Computed values

When monoclinic MgZn7Te8 (Pm) is calculated with SevenNet-l3i5 (machine-learned potential), the cell volume is 484.6 Å³ and the number of formula units Z is 1. When Ag2TiS3 (Cmce) is calculated with r2SCAN+rVV10, the cell volume is 895.2 Å³ and the number of formula units Z is 8. When monoclinic Lu2Zn2O5 (Pc) is calculated with r²SCAN, the cell volume is 935.3 Å³ and the number of atoms in the cell is 72. When AlB3N4 (Pmm2) is calculated with PBE+D3(BJ), the cell volume is 82.48 Å³, the number of atoms in the cell is 8 and the volume per atom is 10.31 Å³. When orthorhombic HfCo6Al5 (Cmmm) is calculated with r²SCAN, the cell volume is 292.6 Å³ and the number of atoms in the cell is 24. We ran r²SCAN on rhombohedral SrMgAuGa (R3m) and found that its cell volume (hexagonal axes, Z = 3) is 307.5 Å³. We ran PET-OMat-S (machine-learned potential) on TaMnPd2 (I4/mmm) (remark: not the ground state) and found that its cell volume is 120.8 Å³, its number of formula units Z is 2 and its volume per atom is 15.10 Å³. When 4H diamond (C) (P63/mmc) is calculated with r²SCAN, the cell volume is 45.25 Å³, the number of atoms in the cell is 8 and the volume per atom is 5.657 Å³. When hexagonal Ca5Ir3S12 (P-62m) is calculated with r²SCAN, the cell volume is 406.1 Å³ and the number of atoms in the cell is 20. When trigonal Li4ZnSi3 (P3m1) is calculated with r2SCAN+rVV10, the cell volume (8 atoms) is 122.0 Å³. When Mg3N2 (R-3c) is calculated with vdW-DF-cx, the cell volume (hexagonal axes) is 373.3 Å³, the number of atoms in the cell is 30 and the volume per atom is 12.44 Å³. When tetragonal Li2SrTe2 (I4/mmm) is calculated with GGA-PBE, the cell volume (Z = 2) is 270.0 Å³. When BaMnTaO5 (C2/m) is calculated with r2SCAN+U, the cell volume (64 atoms) is 823.7 Å³ and the volume per atom is 12.87 Å³. We ran PET-OMat-S (machine-learned potential) on δ′-Ti2N and found that its cell volume is 153.3 Å³ and its number of formula units Z is 4. When scheelite-type PbWO4 is calculated with GGA-PBEsol, the cell volume (24 atoms) is 355.5 Å³. We ran GGA-PBEsol on orthorhombic MgCd5Se6 (C222) and found that its cell volume is 666.7 Å³, its number of atoms in the cell is 24 and its volume per atom is 27.78 Å³. We ran HSE12s on rhombohedral Mg2HfGeSe6 (R3) and found that its cell volume (hexagonal axes, 30 atoms) is 699.0 Å³ and its volume per atom is 23.30 Å³. We ran AM05 on zinc-blende ZnS (F-43m) and found that its cell volume (Z = 4) is 157.7 Å³. When cubic RbAu (Fm-3m) is calculated with DFT-LDA, the cell volume (8 atoms) is 294.4 Å³. When tetragonal NaGaTe2 (I4/mcm) is calculated with GGA-PBEsol, the cell volume is 441.9 Å³ and the number of atoms in the cell is 16. When tetragonal CdGeN2 (I-42d) is calculated with r2SCAN-L, the cell volume (16 atoms) is 212.2 Å³. We ran vdW-DF-cx on Cd2HgS3 (I-4m2) and found that its cell volume is 308.7 Å³ and its number of atoms in the cell is 12. When tetragonal FeZr2Ga2 (P4/mbm) is calculated with GGA-PBEsol, the cell volume (10 atoms) is 170.1 Å³ and the volume per atom is 17.01 Å³. When orthorhombic Ti2MoAl5 (Pmmm) is calculated with HSE, the cell volume (Z = 1) is 123.8 Å³ and the volume per atom is 15.47 Å³.